r2SCAN predicts that Ag3Te2 [Ibam] has a mean Bader basin volume (Ag) of 19.6 Å³ and a mean Bader basin volume (Te) of 30.8 Å³.